DFT results

YSbAs2 in Pm by r²SCAN+rVV10 → interband ε2 (0.5 eV) 12, interband ε2 (0.75 eV) 16, interband ε2 (1 eV) 20, interband ε2 (1.25 eV) 22, interband ε2 (1.5 eV) 21, interband ε2 (2 eV) 29